rock-salt HfC (space group Fm-3m) | PBEsol | unit cell volume: 97.65 Å³ | number of formula units Z: 4
Hf4Sn3B4 (space group P-6m2) | r²SCAN | conventional cell volume: 172.2 Å³ | number of atoms in the cell: 11 | volume per atom: 15.65 Å³
BZT (Ba3ZnTa2O9) | r²SCAN | unit cell volume: 206.1 Å³ | number of atoms in the cell: 15
LiAlSe2 (space group Cm) | MACE-MPA-0 (machine-learned potential) | conventional cell volume: 189.4 Å³ | number of formula units Z: 2
Mg2OsRuO8 (space group P2) | MACE-MPA-0 (machine-learned potential) | cell volume: 134.2 Å³ | number of formula units Z: 1
LiHg2 (space group P6/mmm) | rVV10 | cell volume: 67.74 Å³ | number of formula units Z: 1
Sn3O5Te (space group P21) | r²SCAN+rVV10 | unit cell volume (72 atoms): 1163 Å³
Y7Pt2Se2 (space group Imm2) | r²SCAN | unit cell volume (22 atoms): 563.5 Å³
elpasolite Rb2NaAlF6 | r²SCAN | volume of the unit cell (40 atoms): 566.0 Å³ | volume per atom: 14.15 Å³
Lu12AlZr10O38(PO4) (space group Cm) | r²SCAN | volume of the conventional unit cell: 2010 Å³ | number of formula units Z: 2 | volume per atom: 15.23 Å³
AlGa5N6 (space group R3) | LDA | unit cell volume (hexagonal axes): 394.0 Å³ | number of atoms in the cell: 36 | volume per atom: 10.95 Å³
Ca2Rh3In (space group R-3m) | r²SCAN | cell volume (hexagonal axes): 344.3 Å³ | number of atoms in the cell: 18
ScIn5Sb2Te4 (space group P1) | r²SCAN | volume of the unit cell (12 atoms): 354.4 Å³
HfPtSi2 (space group Pmc21) | PBEsol | conventional cell volume (Z = 2): 128.2 Å³
Zn2PbGeP4 (space group I-4) | rev-vdW-DF2+U | unit cell volume (Z = 2): 354.9 Å³
CaTiO3 (space group R-3) | r²SCAN+U | unit cell volume (hexagonal axes): 363.9 Å³ | number of formula units Z: 6 | volume per atom: 12.13 Å³
Pb2SnSSe2 (space group Imm2) | PBEsol | unit-cell volume (Z = 2): 320.9 Å³ | volume per atom: 26.74 Å³
In2GeSiO7 (space group Cm) | WC | cell volume (22 atoms): 274.4 Å³
Ni2Pt (space group P-3m1) | rMS-RPBEl | unit cell volume (3 atoms): 37.23 Å³
Mg3La4Ge (space group P4/mmm) | r²SCAN | conventional cell volume: 240.9 Å³ | number of atoms in the cell: 8
Na5SbS4Cl2 (space group Amm2) | r²SCAN+rVV10 | volume of the unit cell: 604.1 Å³ | number of atoms in the cell: 24
FeIr4Cd3 (space group P4/mmm) | MACE-MPA-0 (machine-learned potential) | unit cell volume: 129.3 Å³ | number of atoms in the cell: 8
K2Li2RhO4 (space group C2/m) | PBEsol | cell volume V (Z = 2): 211.6 Å³
NbPO5 (space group P4/nmm) | SevenNet-0+D3(BJ) (machine-learned potential) | unit cell volume: 172.9 Å³ | number of atoms in the cell: 14
Al3Pt2 (space group P-3m1) | HSE06 | unit-cell volume: 79.53 Å³ | number of atoms in the cell: 5
InScTl2Se4 (space group P2/m) | PBEsol | unit cell volume: 206.3 Å³ | number of atoms in the cell: 8
ZrPb2CGe2 (space group I-4m2) | SevenNet-0 (machine-learned potential) (remark: doubtful: it relaxed to a cell whose proportions differ from the given one's by over 8%) | conventional cell volume: 306.9 Å³ | number of atoms in the cell: 12
zinc-blende SiGe (space group F-43m) | HSE06 | volume of the unit cell: 170.5 Å³ | number of formula units Z: 4
c-Na3PS4 | LDA | cell volume V (Z = 2): 315.2 Å³ | volume per atom: 19.70 Å³
SrSb2HfO6 (space group R3) | MACE-MPA-0 (machine-learned potential) | volume of the conventional unit cell (hexagonal axes): 534.6 Å³ | number of atoms in the cell: 30
TaAs (space group I41md) | r²SCAN | unit cell volume (8 atoms): 138.8 Å³
Ni2SbTe (space group P-6m2) | LDA | conventional cell volume: 67.28 Å³ | number of atoms in the cell: 4